{"formula": "Fe3AlSi2", "sg": "P4/mmm", "case": "nitrogen at an interstitial site (N_i)", "xc": "r2SCAN", "binding energy for single-N insertion [eV]": -0.56, "partial atomic volume of a single added N atom [Å3]": 8.0, "ΔM_tot of the cell on adding one N atom [μB]": 0.00}
{"formula": "SrLaSc3RuSn2", "sg": "Pnma", "case": "nitrogen at an interstitial site (N_i)", "xc": "r2SCAN", "binding energy for single-N insertion [eV]": 2.65, "partial atomic volume of a single added N atom [Å3]": 5.8, "ΔM_tot of the cell on adding one N atom [μB]": 0.00}
{"formula": "Sc5S7", "sg": "C2/m", "case": "nitrogen at an interstitial site (N_i)", "xc": "r2SCAN", "binding energy for single-N insertion [eV]": -0.70, "partial atomic volume of a single added N atom [Å3]": 9.5, "ΔM_tot of the cell on adding one N atom [μB]": 0.00}